DFT results

Crystal & Symmetry & Functional & Largest atomic moment [μB] & Magnetisation [T] & Size of the spin polarisation at Fermi level [%] & Lead of parallel spins over the best other order [meV per magnetic atom] \\
\hline
Ta$_{2}$CoSi$_{2}$ & C2/m & r2SCAN meta-GGA & 0.61 & 0.00 & 0.00 & -20 \\